Simulation summary

When ordered HfCoSb₀.₅As₀.₅ (I4̄2d, No. 122) is calculated with DFT-r2SCAN, the mean atomic volume is 17 Å^3/atom.